Compound  Space group  Method  Phonon contribution to the electrical resistivity at 77 K (Ziman formula) [μΩ-cm]
Au3Cd  Pm-3m  the Boltzmann equation for a metal (r²SCAN, scaled by Ziman's formula, with PBEsol's spin-orbit correction)  1.80